First-principles data

RuIrO3 (space group P-1, No. 2) by DFT-r2SCAN → E_form -0.93 eV atom⁻¹
C15H16N2O5S (space group P-1, No. 2) by r2SCAN+rVV10 → E_form -0.25 eV atom⁻¹